Simulation summary

With HSE06, we obtain for CuAg3Ge2S6 (P1) an E_f of -0.3 eV per atom.
Calculations on Ca1 Cu1 Ir1 La1 (Amm2) with r2SCAN yield an E_f of -0.4 eV per atom.
Calculations on Hf1 Sb1 Sc1 (P4/nmm) with revTPSS yield an E_f of -0.7 eV per atom.
With r2SCAN, we obtain for N5 Ta1 W2 (Pca2_1) an E_f of -0.7 eV per atom.
With r²SCAN+rVV10, we obtain for copper indium ditelluride (I-42d) (spin polarisation off) an E_f of -0.3 eV per atom. In the lab, CuInTe2 (I-42d) shows a formation enthalpy of -107.1 kJ/mol.
Calculations on P3 S2 Se1 Y6 (C2/m) with r2SCAN yield an E_f of -2.1 eV per atom.
With r²SCAN+rVV10, we obtain for Cs1 Te4 Y1 (P4/nbm) an E_f of -1.1 eV per atom.
Calculations on K2 Na1 O4 Sb1 (I-4) with WC (remark: doubtful: it includes the strain energy of another functional's geometry) yield an E_f of -1.6 eV per atom.
Calculations on Ag1 F1 La1 Sb1 (P4/nmm) with HSE06 yield an E_f of -2.0 eV per atom.
With WC, we obtain for TiGeO4 (I41/amd) (remark: doubtful: it includes the strain energy of another functional's geometry) an E_f of -2.2 eV per atom.
Calculations on C6 Ca1 Mg1 N6 O6 Sr1 (R3) with r²SCAN+D3(BJ)-ATM yield an E_f of -1.3 eV per atom.
Calculations on Al1 Sn1 Ti6 (P2_1/m) with r2SCAN yield an E_f of -0.3 eV per atom.
Calculations on Cs1 Nb1 S6 (Cc) with r²SCAN+rVV10 yield an E_f of -0.9 eV per atom.
Calculations on Bi3SnTa3WO16 (P-1) with r2SCAN yield an E_f of -2.3 eV per atom.
Calculations on Er1 Hg3 Mg2 (P-3m1) with LDA yield an E_f of -0.5 eV per atom.
Calculations on Br6 Cs2 K3 Rb1 (C2/m) with r²SCAN+rVV10 yield an E_f of -2.0 eV per atom.
Calculations on La3AsNS (P21/m) with r²SCAN+rVV10 yield an E_f of -1.9 eV per atom.
Calculations on C11H20Cl3NO3 (P2_1) with r²SCAN+rVV10 yield an E_f of -0.3 eV per atom.
Calculations on B2 O6 Sn1 Ti1 (R-3) with r2SCAN yield an E_f of -2.5 eV per atom.
Calculations on In2 Pd1 Rh1 (P4/mmm) (initial symmetry P4/mmm, configuration 1) with HSE06 yield an E_f of -0.7 eV per atom.
With OFR2, we obtain for Ga1 In1 Sc1 Zr1 (P4mm) an E_f of -0.5 eV per atom.
Calculations on Au1 Cr4 V5 (P4/mmm) with r2SCAN yield an E_f of 0.0 eV per atom.
With MS1, we obtain for Co1 Cr1 Cu1 Sn1 (P4/nmm) (remark: doubtful: it includes the strain energy of another functional's geometry) an E_f of 0.0 eV per atom.
Calculations on Al3 Dy1 Zn5 (I4/mmm) with r2SCAN yield an E_f of -0.3 eV per atom.
Calculations on Ca3Ag4Al7 (C2/m) with r2SCAN yield an E_f of -0.3 eV per atom.
Calculations on Al1 Ca1 Ga1 Se4 (P4/nbm) with r²SCAN+rVV10 yield an E_f of -1.3 eV per atom.
With r²SCAN+rVV10, we obtain for K3 Li1 Se6 U2 (C2/m) an E_f of -1.6 eV per atom.
Calculations on Cu2 K1 Na1 Se2 (P-3m1) with optB88-vdW yield an E_f of -0.7 eV per atom.
Calculations on Au5 Si1 (P-62m) with HSE06 yield an E_f of 0.1 eV per atom.
Calculations on F4 Li1 Tl1 Zn1 (P2_1/m) with r2SCAN yield an E_f of -2.5 eV per atom.
With HSE06, we obtain for Al4 Ir1 Pd2 (Cmmm) (remark: doubtful: it includes the strain energy of another functional's geometry) an E_f of -1.0 eV per atom.
Calculations on TaWCo4Al2 (P4/mmm) with PBEsol yield an E_f of -0.3 eV per atom.